Computed values

| formula | space group | system | functional | work function [eV] |
|---|---|---|---|---|
| GdInN2 (11-20) surface | R-3m, rhombohedral | 5.2 Å thick film | DFT (PBE) | 3.50 |
| YRu2Si2 | I4/mmm | (001) surface | DFT (PBE) | 2.49 |
| ZnSiBi2 | R3m | (11-20) surface, 9.0 Å film | PBE+D4 | 4.13 |
| γ-TiAl (1 0 1) surface | P4/mmm, tetragonal | 13.9 Å thick film | DFT (PBEsol) | 4.35 |